Simulation summary

Q: What does r2SCAN meta-GGA give for a (001)-oriented surface of monoclinic Ag2In5Mg4 [P2/m, #10] (terminated by a half-occupied layer of In over MgIn)?
A: The perpendicular relaxation of the outermost indium atoms away from the slab's central plane is -0.24 Å.

Task: estimate the HSE06 hybrid DFT result for Sn(PO4)(OH) [P-1].
Answer: calculated electronic band gap 5.27 eV

Q: What does r2SCAN with spin–orbit coupling give for conduction electrons in orthorhombic Ca3SrTe4 [Cmmm, #65]?
A: The Seebeck coefficient at 900 K and a carrier concentration of 1e+18 cm⁻³ is -631 uV/K, the Seebeck coefficient at 900 K and a carrier concentration of 1e+19 cm⁻³ is -433 uV/K, the Seebeck coefficient at 900 K and a carrier concentration of 1e+20 cm⁻³ is -240 uV/K and the Seebeck coefficient at 900 K and a carrier concentration of 1e+21 cm⁻³ is -86 uV/K.

Q: What does r2SCAN meta-GGA give for tetragonal AlBaMg2Pd [P4/mmm, #123]?
A: The (ρλ)_max (worst transport axis) is 42.5 ×10⁻¹⁶ Ω m² and the charge-current spin polarization Pj is 32 %.

Task: estimate the r2SCAN meta-GGA result for calcite-type SrCO3 [R-3c].
Answer: E(VB) − E(VB−1) 0.06 eV

Q: What does r2SCAN meta-GGA give for LaY2Rh3 [P-3m1]?
A: The shear elastic modulus is 19.5 GPa, the Young's modulus of elasticity is 55.1 GPa, the ν is 0.41, the volumetric mass density is 8.25 g/cm³, the bulk modulus B is 106 GPa and the universal anisotropic index is 0.37.

Task: estimate the r2SCAN meta-GGA result for trigonal CPb4Si7 [P3m1, #156].
Answer: volumetric mass density 5.817 g/cm³, average nearest-neighbor distance 2.432 Å, lattice parameter a 4.093 Å, c-axis length 20.41 Å and average Pb-site bond length (first coordination sphere) 2.593 Å

Q: What does r2SCAN meta-GGA give for a (100)-oriented surface of cubic AuMn3N [Pm-3m, #221]?
A: The E_surf is 1.51 J/m^2.

Q: What does r2SCAN meta-GGA give for Zn substituting for Mg in BaMgF4 [Cmc21] (1 in 4)?
A: The substitutional energy is 3.67 eV.

Task: estimate the r2SCAN+rVV10 result for orthorhombic Bi3Pd2Sr3 [Cmcm, #63].
Answer: imaginary part of the interband dielectric function at 3 eV 11 and imaginary part of the interband dielectric function at 5 eV 7.1

Task: estimate the r2SCAN+rVV10 with HSE06 band edges result for Cu(001) on Si2N2O(010) (sinoite structure).
Answer: φBn 4.35 eV

Task: estimate the r2SCAN meta-GGA result for hexagonal C2CaNi8Y [P6/mmm, #191].
Answer: partial DOS of Ca 3d states at EF per eV and Ca atom 0.21, partial DOS of Y 4d states at EF per eV and Y atom 0.33, partial DOS of Ni 3d states at EF per eV and Ni atom 0.82 and partial DOS of C 2p states at EF per eV and C atom 0.55

Q: What does r2SCAN meta-GGA give for InCuOS [R-3m]?
A: The volumetric mass density is 6.438 g/cm³, the average nearest-neighbor distance is 2.277 Å, the lattice parameter a is 3.680 Å, the c-axis length is 29.89 Å and the average distance from the In site to its 4 nearest neighbors is 2.211 Å.

Q: What does r2SCAN+U give for rhombohedral FeKO8Se2 [R-3, #148]?
A: The total magnetic moment per atom is 0.00 μB/atom.

Task: estimate the HSE06 hybrid DFT result for trigonal CdO6SnTe [P312, #149].
Answer: formation energy -1.27 eV per atom

Task: estimate the HSE06 hybrid DFT result for a vacancy on the O sublattice in orthorhombic BaO9Ti4 [Pmmn, #59] (crystallographic site 4e, x/a = 0.25, y/b = 0.6, z/c = 0.94) (remark: further charges may be stable).
Answer: reorganization energy for hole capture by the q = +1 defect 1.19 eV, avg. phonon energy (h⁺ capture at q = +1) 82 meV, S (Huang–Rhys, lower bound) for h⁺ capture at q = +1 14.6, peak photon energy emitted if hole capture by the +1 charge state is radiative 2.53 eV and PL band width W(300 K) for hole capture by the +1 state 0.77 eV

Task: estimate the WC result for Sr2NiCuP2 [P-6m2].
Answer: near-Fermi-level density of states (DOS, window half-width ≈ 0.2 eV) 0.400 states/eV per atom

Task: estimate the r2SCAN meta-GGA result for a (110)-oriented surface of triclinic AgBi2O10TaTe2 [P-1, #2].
Answer: E_surf 0.30 J/m^2

Task: estimate the HSE06 with spin–orbit coupling result for monoclinic As2La [P2_1/c, #14].
Answer: intrinsic conductivity per unit relaxation time (σ/τ) along the best-conducting principal axis at T = 300 K 0.0025 ×10¹⁸ per Ω m s, intrinsic conductivity per unit relaxation time (σ/τ) along the best-conducting principal axis at T = 600 K 0.25 ×10¹⁸ per Ω m s, intrinsic conductivity per unit relaxation time (σ/τ) along the best-conducting principal axis at T = 900 K 1.4 ×10¹⁸ per Ω m s, undoped σ/τ along the second-best conducting axis at 300 K 0.0018 ×10¹⁸ per Ω m s, undoped σ/τ along the second-best conducting axis at 600 K 0.18 ×10¹⁸ per Ω m s and undoped σ/τ along the second-best conducting axis at 900 K 1.1 ×10¹⁸ per Ω m s

Q: What does HSE06 hybrid DFT give for cubic CGaTi3 [Pm-3m, #221]?
A: The cell volume per atom is 14.1 A^3/atom.

Task: estimate the r2SCAN meta-GGA result for orthorhombic Ir2RhV [Amm2, #38].
Answer: imaginary part of the interband dielectric function at 3 eV 33 and imaginary part of the interband dielectric function at 5 eV 9.8

Task: estimate the r2SCAN+U+rVV10 result for MnSnGeCl6 [P-31c].
Answer: cell volume per atom 25.8 A^3/atom

Q: What does r2SCAN meta-GGA give for Rh2O3(II)-type In2O3 (+1.5% (001) biaxial strain)?
A: The static dielectric constant κ is 14.3.

Task: estimate the r2SCAN+U result for NaCaNpCl6 [P-31c].
Answer: average Bader volume of Na 10.2 Å³, average Bader volume of Ca 13.1 Å³, average Bader volume of Np 21.4 Å³ and average Bader volume of Cl 35.6 Å³